Crystal; Symmetry; Functional; Remark; Result
LaCrO3; Pnma; HSE06; -; "cell volume 233.8 Å³; number of formula units Z 4"
Ti4PbGe (titanium lead germanide); P-6m2; PBEsol; -; "unit cell volume 101.4 Å³; number of atoms in the cell 6; volume per atom 16.90 Å³"
copper gallium oxide; C2/m; LDA; -; conventional cell volume (Z = 2) 86.39 Å³
CsFeScTe3 (cesium iron scandium telluride); Cmcm; r²SCAN+rVV10; -; "conventional cell volume (Z = 4) 793.2 Å³; volume per atom 33.05 Å³"
YCo2P2 (yttrium cobalt phosphide); I4/mmm; PET-OMat-S (machine-learned potential); -; "unit-cell volume 138.3 Å³; number of atoms in the cell 10"
PdCuAsSe; P4/nmm; r2SCAN; -; "unit-cell volume (8 atoms) 176.2 Å³; volume per atom 22.03 Å³"
tetragonal STO; -; AM05+U; -; "conventional cell volume 240.6 Å³; number of formula units Z 4"
YTa3N4 (yttrium tantalum nitride); P63/mmc; r2SCAN; -; "unit cell volume 181.8 Å³; number of atoms in the cell 16"
CdTeO3; Pbca; r²SCAN+rVV10; -; cell volume (40 atoms) 648.4 Å³
W-Cu compound WCu; P4/mmm; PBE; -; unit cell volume (Z = 1) 28.20 Å³
Cs3Rb2CuSb2; R-3m; r2SCAN; -; "cell volume (hexagonal axes) 1017 Å³; number of formula units Z 3; volume per atom 42.38 Å³"
MgMnSSe; Pmm2; LDA; not the ground state; "unit-cell volume (Z = 1) 92.02 Å³; volume per atom 23.01 Å³"
Y2CI2; R-3m; HSE06+D3; -; cell volume V (hexagonal axes, Z = 3) 382.8 Å³
Ru-Ir compound RuIr3; Pmmm; TM; -; volume of the unit cell (4 atoms) 55.73 Å³
ZrNbVGe6 (zirconium niobium vanadium germanide); P2; PET-OMat-S (machine-learned potential); -; "unit cell volume (9 atoms) 149.4 Å³; volume per atom 16.60 Å³"
LiInCl4 (lithium indium chloride); R-3m; PET-OMat-S+D3(BJ) (machine-learned potential); -; "cell volume (hexagonal axes, Z = 3) 403.8 Å³; volume per atom 22.43 Å³"
La2Al2PbGe3 (lanthanum aluminum lead germanide); P3m1; r2SCAN; -; "cell volume 200.9 Å³; number of formula units Z 1; volume per atom 25.11 Å³"
Tl3Pb2PuTe6 (thallium lead plutonium telluride); C2/m; r²SCAN+rVV10; -; "unit-cell volume 826.6 Å³; number of atoms in the cell 24"
CsTl4F5 (cesium thallium fluoride); C2/m; r2SCAN; -; unit cell volume (Z = 2) 456.0 Å³
americium oxybromide; P4/nmm; r²SCAN+rVV10; -; "unit cell volume (Z = 2) 123.4 Å³; volume per atom 20.57 Å³"
Fe-Pt-Ni compound Fe5Pt4Ni; Pmmm; EAM (force field); -; unit cell volume (Z = 1) 124.7 Å³
TiNb3Co7Ag; R3m; PET-OMat-S (machine-learned potential); -; cell volume V (hexagonal axes, 36 atoms) 478.2 Å³
rock-salt strontium selenide; Fm-3m; revPBE; -; "unit cell volume 257.4 Å³; number of formula units Z 4; volume per atom 32.18 Å³"
MgCdRh8Zn4Ge2; I4/mmm; PBEsol; -; "volume of the unit cell 438.6 Å³; number of formula units Z 2"